First-principles data

## copper manganese hafnium sulfide CuMnHfS4 (Imma, #74)
r2SCAN+SOC results
MAE density: 0.30 MJ/m³
magnetic anisotropy energy (MAE): 0.25 meV per magnetic atom

## praseodymium iron antimonide PrFeSb3 (Pbcm, #57)
r2SCAN results
AFM transition temperature TN with 4f local moments omitted: 205 K
molecular-field ordering temperature without the contribution of the 4f moments: 958 K
Weiss constant θ without 4f-electron moments: 356 K
width of the magnon spectrum: 455 meV
highest magnon speed: 31 km s⁻¹

## manganese nickel germanide Mn2NiGe (F-43m, #216)
r2SCAN results
400–700 nm absorption cross section per volume of a sphere in water in the small-particle limit: 11 μm²/μm³
700–1350 nm absorption cross section per volume of a sphere in water in the small-particle limit: 5.7 μm²/μm³

## Na2Zn(PO4)(OH) (P21/c, #14)
r2SCAN results
mh* (5° from a): 15 m₀
mh* along b: 18 m₀
mh at 5° to the (001) plane normal: 24 m₀

## Sc5PTe5 (C2/m)
r2SCAN+rVV10 results
5p-projected electron count per Te site in the occupied bands: 4.7
band center ε_5p − EF of occupied Te states: -3.60 eV

## P2Se2O9 (Cc, #9)
r2SCAN results
ΔE_hull: 36 meV atom⁻¹
energy of cohesion: 4.31 eV per atom
volumetric mass density: 3.89 g/cm³

## glassy Sn7Si34Te59
r2SCAN results
remark: a learned potential made the glass
low-frequency dielectric constant: 15.429

## cubic cadmium(II) selenide (F-43m, #216)
HSE06+D3(BJ) results
calculated minimum direct band gap: 1.605 eV
energy per atom referenced to the NiAs-type structure: -85.26 meV atom⁻¹
experiment: band gap = 1.7 eV (zincblende, 300 K)

## cubic Laves phase YCo2
r2SCAN results
4d-projected electron count per Y site in the occupied bands: 2.4
band center ε_4d − EF of occupied Y states: -2.39 eV
3d-projected electron count per Co site in the occupied bands: 7.8
band center ε_3d − EF of occupied Co states: -2.20 eV

## chalcopyrite-type BeSiP2
r2SCAN+rVV10 results
formation energy per atom: -0.45 eV per atom

## intermetallic LaCuGa (P63/mmc, #194)
PBEsol results
DOS near EF (about ±0.2 eV): 1.180 states/eV per atom

## magnesium manganese oxide Mg8Mn3O11 (R-3m, #166)
r2SCAN+U results
root-mean-square displacement of Mg along one axis at 298 K: 0.066 Å
root-mean-square displacement of Mn along one axis at 298 K: 0.070 Å
root-mean-square displacement of O along one axis at 298 K: 0.067 Å

## intermetallic MgMnAu2 (Fm-3m, #225)
r2SCAN results
formation energy per atom: -0.48 eV per atom

## sodium neptunium titanium sulfide Na2NpTiS4 (P2/m, #10)
r2SCAN results
Ti–S nearest-neighbor distance: 2.59 Å
Np–S nearest-neighbor distance: 2.70 Å
Na–S nearest-neighbor distance: 2.82 Å

## intermetallic Sr3Ni4Cu4 (I-43m, #217)
r2SCAN results
principal component of the electric field gradient at the strontium site: -8.04 ×10²¹ V/m²
strontium electric field gradient (EFG) asymmetry parameter: 0.00
modulus of the strontium nuclear quadrupole coupling e²Qq/h: 59.3 MHz
highest Sr NQR frequency: 9.88 MHz
principal component of the electric field gradient at the nickel site: -1.54 ×10²¹ V/m²
nickel electric field gradient (EFG) asymmetry parameter: 0.00

## calcium rhodium copper silicide Ca2Rh2CuSi3 (Amm2, #38)
r2SCAN results
400–700 nm absorption cross section per volume of a sphere in water in the small-particle limit: 21 μm²/μm³
700–1350 nm absorption cross section per volume of a sphere in water in the small-particle limit: 4.9 μm²/μm³

## Sr2Rh2Sb (C2/c)
r2SCAN results
average volume of strontium atoms by Bader partitioning: 19.4 Å3
average volume of rhodium atoms by Bader partitioning: 26.5 Å3
average volume of antimony atoms by Bader partitioning: 29.6 Å3

## intermetallic V5NiRh6 (Immm, #71)
r2SCAN results
magnetic moment: 0.00 Bohr magnetons per atom

## FeSn3 (Cmce)
r2SCAN results
incompressibility: 58 GPa

## zirconium iron silicide Zr6Fe16Si7 (I4/mmm, #139)
r2SCAN results
cell volume per atom: 13.6 Å³/atom

## YAg2Au8 (C2/m)
r2SCAN results
Re(ε) at 633 nm: -14
absorptive part ε2 of the complex permittivity for 633 nm light: 14

## I4mm Pb2ZrTiO6(110) [perovskite (100)] on I-42d MgGeAs2(001)
r2SCAN+rVV10 with HSE06 band edges results
VBO (Pb2ZrTiO6 relative to MgGeAs2): -1.91 eV

## Heusler Fe2VSn
r2SCAN results
remark: without LO-TO splitting
top zone-centre optical mode: 235 1/cm

## cesium nickel indium chloride CsNiInCl6 (P312, #149)
r2SCAN+U+rVV10 results
effective mass of electrons in the (001) plane: 29 m₀
c-axis electron effective mass: 50 m₀